Computed values

| crystal | symmetry | theory | result |
|---|---|---|---|
| RbCeSi2O6 | C2/c | r2SCAN+U shifted to the HSE06 gap | principal refractive index at 589 nm (axis inclined 29° to c) 1.63; 589 nm refractive index along an indicatrix axis inclined at 38° to a 1.68; refractive index n$_b$ at 589 nm 1.68 |
| Sr$_3$TeO$_4$Br$_2$ | #38 | r2SCAN shifted to the HSE06 gap | index of refraction along a at a wavelength of 589 nm 1.92; refractive index n$_b$ at 589 nm 1.92; refractive index along the c axis at 589 nm 1.81 |
| strontium calcium phosphide Sr$_2$Ca$_3$P$_4$ | #14 | r2SCAN shifted to the HSE06 gap | 589 nm refractive index along an indicatrix axis inclined at 35° to a 3.08; principal refractive index at 589 nm (axis inclined 11° to c) 3.16; refractive index n$_b$ at 589 nm 3.17 |
| Fr2RaU2O7 | I4/mmm | r2SCAN+U shifted to the HSE06 gap | refractive index for 589 nm light polarised normal to the c axis 1.99; refractive index along the c axis at 589 nm 2.04 |
| lithium thallium iodide LiTlI$_4$ | #82 | r2SCAN+rVV10 shifted to the HSE06 gap | refractive index for 589 nm light polarised normal to the c axis 2.67; refractive index along the c axis at 589 nm 2.74 |
| tellurium disulfide | #166 | r2SCAN+rVV10 shifted to the HSE06 gap | refractive index for 589 nm light polarised normal to the c axis 5.42; refractive index along the c axis at 589 nm 4.03 |
| potassium thallium lead chloride K$_2$Tl$_2$PbCl$_6$ | #12 | r2SCAN+rVV10 shifted to the HSE06 gap | 589 nm refractive index along an indicatrix axis inclined at 28° to a 1.88; refractive index n$_b$ at 589 nm 1.92; principal refractive index at 589 nm (axis inclined 47° to c) 1.93 |
| TlGaSiF6 | P3m1 | r2SCAN shifted to the HSE06 gap | refractive index for 589 nm light polarised normal to the c axis 1.70; refractive index along the c axis at 589 nm 1.68 |
| NH4PO2F2 | Pnma | r2SCAN+rVV10 shifted to the HSE06 gap | index of refraction along a at a wavelength of 589 nm 1.45; refractive index n$_b$ at 589 nm 1.50; refractive index along the c axis at 589 nm 1.46 |
| C$_{14}$H$_{16}$N$_2$O$_2$S$_4$ | #14 | r2SCAN+rVV10 shifted to the HSE06 gap | principal refractive index at 589 nm (axis inclined 46° to c) 1.85; refractive index n$_b$ at 589 nm 2.07; 589 nm refractive index along an indicatrix axis inclined at 38° to a 2.42 |
| CaAlTaO5 | P21/c | r2SCAN shifted to the HSE06 gap | refractive index n$_b$ at 589 nm 1.90; 589 nm refractive index along an indicatrix axis inclined at 23° to a 1.91; principal refractive index at 589 nm (axis inclined 52° to c) 1.91 |
| C$_{22}$H$_{26}$O$_4$ | #2 | r2SCAN+rVV10 shifted to the HSE06 gap | 589 nm refractive index along an indicatrix axis inclined at 49° to a 1.58; principal refractive index at 589 nm (axis inclined 17° to c) 1.70; refractive index at 589 nm in a direction 34° from the b axis 2.24 |
| BaCrSbO$_6$ | #149 | r2SCAN+U shifted to the HSE06 gap | refractive index for 589 nm light polarised normal to the c axis 2.25; refractive index along the c axis at 589 nm 2.16 |
| Mg$_2$PoS | #122 | r2SCAN+rVV10 shifted to the HSE06 gap | refractive index for 589 nm light polarised normal to the c axis 2.47; refractive index along the c axis at 589 nm 2.50 |
| sodium barium strontium arsenide Na$_4$Ba$_2$SrAs$_4$ | #71 | r2SCAN+rVV10 shifted to the HSE06 gap | index of refraction along a at a wavelength of 589 nm 3.03; refractive index n$_b$ at 589 nm 3.24; refractive index along the c axis at 589 nm 3.05 |
| C$_{13}$H$_{12}$F$_3$NO$_2$ | #4 | r2SCAN+rVV10 shifted to the HSE06 gap | RI at 589 nm (almost normal to the bc plane) 1.59; refractive index n$_b$ at 589 nm 1.71; principal refractive index at 589 nm (axis inclined 3° to c) 1.85 |
| CaUSi$_2$O$_7$ | #5 | r2SCAN+U shifted to the HSE06 gap | principal refractive index at 589 nm (axis inclined 12° to c) 1.73; 589 nm refractive index along an indicatrix axis inclined at 24° to a 1.77; refractive index n$_b$ at 589 nm 1.78 |
| barium manganese niobate | #164 | r2SCAN+U shifted to the HSE06 gap | refractive index for 589 nm light polarised normal to the c axis 2.20; refractive index along the c axis at 589 nm 2.18 |
| V$_3$BO$_6$ | #62 | r2SCAN+U shifted to the HSE06 gap | index of refraction along a at a wavelength of 589 nm 2.37; refractive index n$_b$ at 589 nm 2.59; refractive index along the c axis at 589 nm 2.27 |
| TlInMo2O8 | Pnma | r2SCAN shifted to the HSE06 gap | index of refraction along a at a wavelength of 589 nm 2.06; refractive index n$_b$ at 589 nm 2.04; refractive index along the c axis at 589 nm 2.07 |
| KLiS | P4/nmm | r2SCAN shifted to the HSE06 gap | refractive index for 589 nm light polarised normal to the c axis 1.94; refractive index along the c axis at 589 nm 1.96 |
| potassium lutetium double phosphate | #11 | r2SCAN shifted to the HSE06 gap | 589 nm refractive index along an indicatrix axis inclined at 19° to a 1.65; refractive index n$_b$ at 589 nm 1.66; principal refractive index at 589 nm (axis inclined 20° to c) 1.67 |
| thallium thorium chloride Tl$_2$ThCl$_6$ | #14 | r2SCAN+rVV10 shifted to the HSE06 gap | 589 nm refractive index along an indicatrix axis inclined at 25° to a 1.93; refractive index n$_b$ at 589 nm 1.93; principal refractive index at 589 nm (axis inclined 59° to c) 1.94 |
| TlPaGeO$_5$ | #15 | r2SCAN shifted to the HSE06 gap | 589 nm refractive index along an indicatrix axis inclined at 7° to a 1.99; refractive index n$_b$ at 589 nm 2.02; n (λ = 589 nm, E nearly ⊥ ab) 2.02 |